r²SCAN with HSE06 band edges run on Ca3AlN3 in P21/c, Ca on Al's site (remark: further charges may be stable) finished: (3+/0) charge transition level above the VBM = 0.42 eV, (3+/0) charge transition level below the CBM = 3.22 eV, acceptor ionization energy (0/-) = 0.79 eV, (0/-) charge transition level below the CBM = 2.85 eV
DFT (r2SCAN) run on Sr3Al11 in Immm finished: unscreened plasma frequency = 4.32 eV, v_F,rms = 6.55 ×10⁵ m/s, bulk resistivity × electron mean free path = 18.5 ×10⁻¹⁶ Ω m², lowest free-carrier plasma energy = 3.71 eV, maximum plasma energy ħω_p = 4.98 eV, figure of merit ρλ along the optimal transport axis = 15.1 ×10⁻¹⁶ Ω m²
DFT (r2SCAN) run on half-Heusler GdNiBi finished: maximum local moment m_max = 7.06 Bohr magnetons, magnetization = 0.00 T, energy of the lowest non-ferromagnetic order relative to the ferromagnetic state = -5 meV per magnetic atom
G0W0 from r²SCAN, before the exciton run on C26H26O2N10S14 in P-1 finished: calculated fundamental gap from G0W0 without electron–hole interaction = 2.65 eV
DFT (r2SCAN) run on YNbCo2Sb2 in Pmn2_1 finished: electron effective mass along c = 1.1 m0, electron m* (∥ a) = 1.7 m0, electron effective mass along b = 2.1 m0
DFT (r2SCAN) run on LaNiAgGa2 in P4/nmm finished: absorption cross section per unit volume of a small sphere in water from 400 to 700 nm = 24 μm²/μm³, absorption cross section per unit volume of a small sphere in water from 700 to 1350 nm = 5.4 μm²/μm³
PET-OMat-S (machine-learned potential) run on Mg2Hg2S3Se in R3m finished: lowest optical phonon frequency at Γ (imaginary shown as negative) = 21.50 cm⁻¹
hybrid DFT (HSE06) run on TiPd4 in I4/m finished: lowest optical phonon frequency at Γ (imaginary shown as negative) = 109.6 cm⁻¹
DFT (r2SCAN) run on La3Ti2N6 in I4/mmm finished: ⟨V_Bader⟩(La) = 18.9 Å3, ⟨V_Bader⟩(Ti) = 8.0 Å3, ⟨V_Bader⟩(N) = 14.6 Å3
DFT (r2SCAN) run on TiFeIr2 in P4/mmm finished: volume per atom = 13.9 A^3/atom
DFT (r2SCAN) run on Ag2TiV2Se6 in C2/m finished: occupation n_4p per Se atom = 4.7, occupied Se 4p band center relative to the Fermi level = -3.22 eV
HSE12 run on TiNiPt2AlGa in Pmm2, 2 + 2 superlattice finished: calculated electronic band gap = 0.00 eV
PBEsol+DMFT at 600 K with a fixed double counting, paramagnetic run on Co5Si3 in P6_3/mcm, double counting: fixed, bands: pbesol, kelvin: 600 finished: DMFT gap in the paramagnetic phase = 0.0 eV, m*/m_DFT from DMFT = 1.65, Sommerfeld coefficient γ per formula unit from DMFT = 46.4 mJ/(mol K²), largest screened local moment along one axis from paramagnetic DMFT = 0.37 Bohr magnetons, maximum root-mean-square z component of the instantaneous local moment in DMFT = 1.41 Bohr magnetons
PET-OMat-S (machine-learned potential) run on full-Heusler TiMn2Al, In on the Al site, substituted fraction x = 1/8 finished: energy of substitution = 1.48 eV
DFT (r2SCAN) run on AgIn6Sn2 in C2/m finished: formation enthalpy = 0.07 eV/atom
Stillinger-Weber (force field) run on Cd3Hg2S4Te in Imm2, 1 GPa finished: lowest optical phonon frequency at Γ (imaginary shown as negative) = 44.41 cm⁻¹
r²SCAN+U run on Ba2La2NiTe2O12 in R-3, at a temperature of 300 K finished: median free path of the heat carriers = 43 nm, thermal-conductivity-weighted median phonon group velocity = 2.7 km/s, median lifetime of heat-carrying phonons = 12 ps
DFT (r2SCAN) run on Ruddlesden-Popper Sr3Cr2O7 finished: bulk modulus = 159 GPa
DFT (r2SCAN) run on MgMnAu6 in C2/m finished: volume scaling exponent of the magnetic moment = 0.20, bulk modulus of elasticity = 132 GPa
DFT (r2SCAN) run on YPd4Al3 in R-3m, neutral missing Al atom (7-fold site), 32 atoms per supercell finished: electronic density of states near the Fermi level (within about 0.4 eV) = 0.413 states/eV per atom
r²SCAN+U+rVV10 run on GaTiSnCl6 in C2 finished: main component V_zz of the EFG tensor at Ga = 1.42 ×10²¹ V/m², η of the EFG at Ga = 0.51, Ga NQCC (absolute value) = 5.89 MHz, highest Ga NQR frequency = 3.07 MHz, main component V_zz of the EFG tensor at Ti = 5.05 ×10²¹ V/m², η of the EFG at Ti = 0.01
DFT (r2SCAN) run on SrCaAu10 in Pmmm finished: imaginary part of the dielectric constant due to interband transitions at 0.5 eV = 50, imaginary part of the dielectric constant due to interband transitions at 0.75 eV = 16, imaginary part of the dielectric constant due to interband transitions at 1 eV = 11, imaginary part of the dielectric constant due to interband transitions at 1.25 eV = 8.7, imaginary part of the dielectric constant due to interband transitions at 1.5 eV = 8.3, imaginary part of the dielectric constant due to interband transitions at 2 eV = 13
SCAN+rVV10 run on GeCl4 in I-42m, 6 GPa finished: calculated minimum vertical band gap = 4.325 eV
r²SCAN+rVV10 run on Sn3SbSe6 in P2_1/m finished: occupation n_4p per Se atom = 4.4, occupied Se 4p band center relative to the Fermi level = -3.14 eV